r²SCAN+U run on (110)-oriented cubic MgMo2O4 surface (No. 227) finished: surface energy = 1.68 J/m2